We ran r2SCAN+rVV10 on triclinic C₁₂H₃₂CuF₂N₄O₄ (P1̄) and found that its calculated bandgap is 1.6 eV.

When a (100) surface slab of Mn₅Ge (manganese germanide) (about 7 Å thick, with copper in place of the outermost manganese) is calculated with HSE06, the calculated bandgap is 0.0 eV.

We ran RS-DDH on cubic Ar (Pm3̄n) (P = 1.5 GPa) and found that its calculated bandgap is 13.5 eV. When Ar (fcc, Fm-3m) at ambient pressure is measured, the band gap is 14.19 eV.

We ran r²SCAN on orthorhombic intermetallic TaNb₄Mo (Cmmm) and found that its calculated bandgap is 0.0 eV.